Calculated properties

formula  symmetry  functional  result
Fe2Ni9Cu  P4/mmm, No. 123  GGA-PBEsol  volume of the conventional unit cell 126.9 Å³; number of formula units Z 1
Mg4TiN4  P-1, No. 2  r2SCANh  volume of the unit cell (18 atoms) 212.2 Å³
cuprite-type Au2O  -  r2SCAN+U  conventional cell volume 105.7 Å³; number of formula units Z 2
MnHg3S2Te2  R-3m, No. 166  GGA-PBEsol  cell volume V (hexagonal axes, 24 atoms) 544.5 Å³